Simulation summary

With PBEsol+DMFT, we obtain for NTiW in Imma a max. long-lived d moment (PM state) of 0.097 Bohr magnetons, a maximum equal-time d-shell moment of 1.513 Bohr magnetons and a mass enhancement m*/m of 1.094. Calculations on Br₂PbSe₆ in C2/m with HSE yield a calculated E_g (1L) of 2.10 eV.